DFT-r2SCAN run on cubic NaSr₄B₃N₆ in No. 229 finished: electrons per atom (filled shells, B 2p) = 1.6, band centre from the valence band top (filled shells, B 2p) = -3.10 eV, electrons per atom (filled shells, N 2p) = 4.4, band centre from the valence band top (filled shells, N 2p) = -2.21 eV
DFT-r2SCAN run on tetragonal Sc₃AgO in No. 140 finished: electrons per atom (filled shells, Sc 3d) = 1.8, band centre from the Fermi level (filled shells, Sc 3d) = -1.88 eV, electrons per atom (filled shells, Ag 4d) = 9.7, band centre from the Fermi level (filled shells, Ag 4d) = -5.30 eV, electrons per atom (filled shells, O 2p) = 5.0, band centre from the Fermi level (filled shells, O 2p) = -6.86 eV
DFT-r2SCAN run on orthorhombic titanium(II) telluride (TiTe) in No. 62 finished: electrons per atom (filled shells, Ti 3d) = 3.0, band centre from the Fermi level (filled shells, Ti 3d) = -1.56 eV, electrons per atom (filled shells, Te 5s) = 1.7, band centre from the Fermi level (filled shells, Te 5s) = -12.26 eV, electrons per atom (filled shells, Te 5p) = 4.5, band centre from the Fermi level (filled shells, Te 5p) = -4.00 eV
DFT-r2SCAN run on orthorhombic BaMo₂O₅(SeO₃)₂ in No. 36 finished: electrons per atom (filled shells, Ba 5p) = 5.9, band centre from the valence band top (filled shells, Ba 5p) = -10.04 eV, electrons per atom (filled shells, Mo 4d) = 3.4, band centre from the valence band top (filled shells, Mo 4d) = -3.96 eV, electrons per atom (filled shells, Se 4p) = 2.1, band centre from the valence band top (filled shells, Se 4p) = -4.47 eV